According to r2SCAN+rVV10 shifted to the HSE06 gap, Cs2Sr2AsP (space group P4mm) has a long-wavelength refractive index of 2.39, an ion-clamped dielectric constant of 5.69, a refractive index n (λ = 589 nm) of 2.81, an optical anisotropy Δn in the long-wavelength limit of 0.024, a birefringence at 589 nm of 0.020 and an absorption threshold for vertical transitions at α = 1 μm⁻¹ of 2.12 eV.